- zinc monoselenide in P63mc, hexagonal, -0.8% strain applied along the [11-20] axis: DFT (PBEsol) a-axis lattice constant 3.984 angstrom, lattice parameter c 32.60 angstrom, volumetric mass density 5.380 g/cm³, average distance from each atom to its closest neighbor 2.435 angstrom, shortest Se nearest-neighbour distance 2.434 angstrom, distance from selenium to the furthest atom in its first coordination sphere 2.444 angstrom; vs experiment: unstrained ZnSe (F-43m): density = 5.27 g/cm³ (300 K)
- Cs4In4Si4O15 in P1, triclinic: r2SCANh theoretical band-gap energy 3.13 eV
- MnFe in P4/nmm, tetragonal: DFT (r2SCAN) unscreened plasma frequency 2.70 eV, √⟨v_F²⟩ 2.53 ×10⁵ m/s, ρ0λ product 18.6 ×10⁻¹⁶ Ω m², smallest intraband plasma frequency 2.59 eV, maximum plasma frequency 2.91 eV, ρλ along the most favorable axis 16.7 ×10⁻¹⁶ Ω m²
- ScSb2S4Br in C2/m, monoclinic: r2SCAN+rVV10 E_form -0.99 eV per atom